First-principles data

Within PBEsol, AgAuGa$_2$Se$_4$ [Ama2] is found to have a volume of the conventional unit cell of 792.5 Å³ and a number of atoms in the cell of 32.

Within PBEsol, V6InSn [Pm-3] is found to have a volume of the unit cell (8 atoms) of 117.8 Å³.